{"compound": "tetragonal molybdenum digermanide", "method": "HSE06 + spin-orbit coupling", "electrical conductivity per relaxation time σ/τ of the undoped material at 300 K [×10¹⁸ per Ω m s]": 76, "electrical conductivity per relaxation time σ/τ of the undoped material at 600 K [×10¹⁸ per Ω m s]": 78, "electrical conductivity per relaxation time σ/τ of the undoped material at 900 K [×10¹⁸ per Ω m s]": 83}
{"compound": "dibismuth tritelluride (Bi2Te3)", "space_group": "C2/m", "method": "r2SCAN + spin-orbit coupling", "remark": "The undoped crystal's own electrons and holes change the coefficient by 10 μV/K or more up to 10¹⁹ per cm³ at 300 K, up to 10²⁰ at 600 K and up to 10²⁰ at 900 K, and the second set's often at heavier doping and lower temperature too. Those values, of which some even have their sign reversed, hang on the gap, and on giving electrons and holes the same relaxation time. r2SCAN usually makes a gap too narrow. HSE06 gives these bands a gap of 0.13 eV", "undoped electrical conductivity over relaxation time along the third principal axis at 300 K [×10¹⁸ per Ω m s]": 0.55, "undoped electrical conductivity over relaxation time along the third principal axis at 600 K [×10¹⁸ per Ω m s]": 2.5, "undoped electrical conductivity over relaxation time along the third principal axis at 900 K [×10¹⁸ per Ω m s]": 5.2}
{"compound": "BiSb3Te3S3", "space_group": "Cm", "method": "r2SCAN + spin-orbit coupling", "remark": "The undoped crystal's own electrons and holes change the coefficient by 10 μV/K or more up to 10¹⁸ per cm³ at 300 K, up to 10¹⁹ at 600 K and up to 10¹⁹ at 900 K, and the second set's often at heavier doping and lower temperature too. Those values, of which some even have their sign reversed, hang on the gap, and on giving electrons and holes the same relaxation time. r2SCAN usually makes a gap too narrow. HSE06 gives these bands a gap of 0.27 eV", "electrical conductivity per relaxation time σ/τ of the undoped material at 300 K [×10¹⁸ per Ω m s]": 0.043, "electrical conductivity per relaxation time σ/τ of the undoped material at 600 K [×10¹⁸ per Ω m s]": 0.40, "electrical conductivity per relaxation time σ/τ of the undoped material at 900 K [×10¹⁸ per Ω m s]": 1.2}
{"compound": "Sr2NbO3N", "space_group": "Cmcm", "method": "r2SCAN + spin-orbit coupling", "remark": "The undoped crystal's own electrons and holes change the coefficient by 10 μV/K or more up to 10¹⁸ per cm³ at 900 K, and the second set's often at heavier doping and lower temperature too. Those values hang on the gap, and on giving electrons and holes the same relaxation time. r2SCAN usually makes a gap too narrow. HSE06 gives these bands a gap of 1.52 eV", "σaa/τ at zero doping and T = 600 K [×10¹⁸ per Ω m s]": 3.6e-07, "σaa/τ at zero doping and T = 900 K [×10¹⁸ per Ω m s]": 9.7e-06, "intrinsic b-axis conductivity normalised by the relaxation time τ at 600 K [×10¹⁸ per Ω m s]": 0.0011, "intrinsic b-axis conductivity normalised by the relaxation time τ at 900 K [×10¹⁸ per Ω m s]": 0.036, "conductivity-to-relaxation-time ratio (undoped, c direction, 600 K) [×10¹⁸ per Ω m s]": 0.0023, "conductivity-to-relaxation-time ratio (undoped, c direction, 900 K) [×10¹⁸ per Ω m s]": 0.078}
{"compound": "AsGe2P3Zn2", "space_group": "C2", "method": "HSE06 + spin-orbit coupling", "intrinsic conductivity per unit relaxation time (σ/τ) along the best-conducting principal axis at T = 900 K [×10¹⁸ per Ω m s]": 0.00021, "intrinsic conductivity per relaxation time σ/τ at 900 K along the second most conductive axis [×10¹⁸ per Ω m s]": 0.00019, "undoped electrical conductivity over relaxation time along the third principal axis at 900 K [×10¹⁸ per Ω m s]": 0.00019}
{"compound": "BiMg2SbSr", "space_group": "P3m1", "method": "r2SCAN + spin-orbit coupling", "remark": "The undoped crystal's own electrons and holes change the coefficient by 10 μV/K or more up to 10¹⁸ per cm³ at 900 K, and the second set's often at heavier doping and lower temperature too. Those values hang on the gap, and on giving electrons and holes the same relaxation time. r2SCAN usually makes a gap too narrow. HSE06 gives these bands a gap of 0.86 eV", "electrical conductivity per relaxation time σ/τ of the undoped material at 600 K [×10¹⁸ per Ω m s]": 0.0036, "electrical conductivity per relaxation time σ/τ of the undoped material at 900 K [×10¹⁸ per Ω m s]": 0.084}
{"compound": "Sr3CrN3", "space_group": "P63/m", "method": "r2SCAN + spin-orbit coupling", "remark": "The undoped crystal's own electrons and holes change the coefficient by 10 μV/K or more up to 10²⁰ per cm³ at 300 K, up to 10²¹ at 600 K and up to 10²¹ at 900 K, and the second set's often at heavier doping and lower temperature too. Those values, of which some even have their sign reversed, hang on the overlap, and on giving electrons and holes the same relaxation time. r2SCAN can close a real gap. HSE06 gives these bands no gap", "σaa/τ at zero doping and T = 300 K [×10¹⁸ per Ω m s]": 6.0, "σaa/τ at zero doping and T = 600 K [×10¹⁸ per Ω m s]": 6.0, "σaa/τ at zero doping and T = 900 K [×10¹⁸ per Ω m s]": 6.0, "conductivity-to-relaxation-time ratio (undoped, c direction, 300 K) [×10¹⁸ per Ω m s]": 90, "conductivity-to-relaxation-time ratio (undoped, c direction, 600 K) [×10¹⁸ per Ω m s]": 90, "conductivity-to-relaxation-time ratio (undoped, c direction, 900 K) [×10¹⁸ per Ω m s]": 88}
{"compound": "OsPS", "space_group": "P21/c", "method": "r2SCAN + spin-orbit coupling", "remark": "The undoped crystal's own electrons and holes change the coefficient by 10 μV/K or more up to 10¹⁹ per cm³ at 900 K, and the second set's often at heavier doping and lower temperature too. Those values hang on the gap, and on giving electrons and holes the same relaxation time. r2SCAN usually makes a gap too narrow. HSE06 gives these bands a gap of 1.56 eV", "intrinsic conductivity per unit relaxation time (σ/τ) along the best-conducting principal axis at T = 600 K [×10¹⁸ per Ω m s]": 0.0011, "intrinsic conductivity per unit relaxation time (σ/τ) along the best-conducting principal axis at T = 900 K [×10¹⁸ per Ω m s]": 0.050, "intrinsic conductivity per relaxation time σ/τ at 600 K along the second most conductive axis [×10¹⁸ per Ω m s]": 0.00080, "intrinsic conductivity per relaxation time σ/τ at 900 K along the second most conductive axis [×10¹⁸ per Ω m s]": 0.037, "undoped electrical conductivity over relaxation time along the third principal axis at 600 K [×10¹⁸ per Ω m s]": 0.00039, "undoped electrical conductivity over relaxation time along the third principal axis at 900 K [×10¹⁸ per Ω m s]": 0.019}
{"compound": "KTlO2", "space_group": "R-3m", "method": "r2SCAN + spin-orbit coupling", "remark": "The undoped crystal's own electrons and holes change the coefficient by 10 μV/K or more up to 10¹⁸ per cm³ at 900 K, and the second set's often at heavier doping and lower temperature too. Those values hang on the gap, and on giving electrons and holes the same relaxation time. r2SCAN usually makes a gap too narrow. HSE06 gives these bands a gap of 2.04 eV", "σaa/τ at zero doping and T = 900 K [×10¹⁸ per Ω m s]": 0.0072, "conductivity-to-relaxation-time ratio (undoped, c direction, 900 K) [×10¹⁸ per Ω m s]": 0.0049}
{"compound": "CsCl-type rhodium aluminide", "method": "r2SCAN + spin-orbit coupling", "remark": "The undoped crystal's own electrons and holes change the coefficient by 10 μV/K or more up to 10²¹ per cm³ at 300 K, up to 10²¹ at 600 K and up to 10²¹ at 900 K, and the second set's often at heavier doping and lower temperature too. Those values, of which some even have their sign reversed, hang on the overlap, and on giving electrons and holes the same relaxation time. HSE06 gives these bands no gap", "electrical conductivity per relaxation time σ/τ of the undoped material at 300 K [×10¹⁸ per Ω m s]": 500, "electrical conductivity per relaxation time σ/τ of the undoped material at 600 K [×10¹⁸ per Ω m s]": 500, "electrical conductivity per relaxation time σ/τ of the undoped material at 900 K [×10¹⁸ per Ω m s]": 500}
{"compound": "Cu2MgSnTe4", "space_group": "I-4", "method": "HSE06 + spin-orbit coupling", "σaa/τ at zero doping and T = 300 K [×10¹⁸ per Ω m s]": 4.9e-05, "σaa/τ at zero doping and T = 600 K [×10¹⁸ per Ω m s]": 0.027, "σaa/τ at zero doping and T = 900 K [×10¹⁸ per Ω m s]": 0.29, "conductivity-to-relaxation-time ratio (undoped, c direction, 300 K) [×10¹⁸ per Ω m s]": 3.9e-05, "conductivity-to-relaxation-time ratio (undoped, c direction, 600 K) [×10¹⁸ per Ω m s]": 0.020, "conductivity-to-relaxation-time ratio (undoped, c direction, 900 K) [×10¹⁸ per Ω m s]": 0.21}
{"compound": "SrSnSeS", "space_group": "Pmm2", "method": "HSE06 + spin-orbit coupling", "σaa/τ at zero doping and T = 300 K [×10¹⁸ per Ω m s]": 6.1e-05, "σaa/τ at zero doping and T = 600 K [×10¹⁸ per Ω m s]": 0.018, "σaa/τ at zero doping and T = 900 K [×10¹⁸ per Ω m s]": 0.16, "intrinsic b-axis conductivity normalised by the relaxation time τ at 300 K [×10¹⁸ per Ω m s]": 0.00013, "intrinsic b-axis conductivity normalised by the relaxation time τ at 600 K [×10¹⁸ per Ω m s]": 0.036, "intrinsic b-axis conductivity normalised by the relaxation time τ at 900 K [×10¹⁸ per Ω m s]": 0.31}
{"compound": "Ba2OSnSr", "space_group": "Imma", "method": "r2SCAN + spin-orbit coupling", "remark": "The undoped crystal's own electrons and holes change the coefficient by 10 μV/K or more up to 10¹⁹ per cm³ at 300 K, up to 10²⁰ at 600 K and up to 10²⁰ at 900 K, and the second set's often at heavier doping and lower temperature too. Those values, of which some even have their sign reversed, hang on the overlap, and on giving electrons and holes the same relaxation time. r2SCAN can close a real gap. HSE06 gives these bands no gap", "conductivity-to-relaxation-time ratio (undoped, c direction, 300 K) [×10¹⁸ per Ω m s]": 1.4, "conductivity-to-relaxation-time ratio (undoped, c direction, 600 K) [×10¹⁸ per Ω m s]": 2.7, "conductivity-to-relaxation-time ratio (undoped, c direction, 900 K) [×10¹⁸ per Ω m s]": 4.7}
{"compound": "Ca3InP3", "space_group": "Pnma", "method": "HSE06 + spin-orbit coupling", "electrical conductivity per relaxation time σ/τ of the undoped material at 900 K [×10¹⁸ per Ω m s]": 0.00020}
{"compound": "wurtz-stannite Ag2CdS4Si", "method": "r2SCAN + spin-orbit coupling", "electrical conductivity per relaxation time σ/τ of the undoped material at 900 K [×10¹⁸ per Ω m s]": 0.00046}
{"compound": "AlCdSbTe", "space_group": "R3m", "method": "HSE06 + spin-orbit coupling", "electrical conductivity per relaxation time σ/τ of the undoped material at 900 K [×10¹⁸ per Ω m s]": 0.00026}